Task: estimate the r2SCAN result for orthorhombic Pd5PtGa2 intermetallic (space group Pbam, No. 55).
Answer: density of states at the Fermi energy including spin-orbit interaction 0.79 per eV per atom

Task: estimate the r²SCAN+rVV10 result for the (10-3) surface of CeYb3S6 (space group P21/m) (ending in S over 2 S).
Answer: local magnetic moment of the topmost Yb atoms 0.62 Bohr magnetons and local magnetic moment of the topmost Ce atoms 0.09 Bohr magnetons

Q: What does r2SCAN give for GeSiS4 (space group I-4)?
A: The elastic tensor component C11 is 51.9 GPa, the elastic tensor component C12 is -1.5 GPa, the elastic tensor component C13 is 26.7 GPa, the elastic tensor component C33 is 49.5 GPa, the elastic tensor component C44 is 31.9 GPa and the elastic tensor component C66 is 14.8 GPa.

Q: What does r²SCAN with independent particles and r²SCAN's gap give for chalcopyrite ZnGeP2 (single point on the r2SCAN geometry)?
A: The ε_inf is 10.8.
Experimentally, it has an electronic permittivity of 10.07 (chalcopyrite).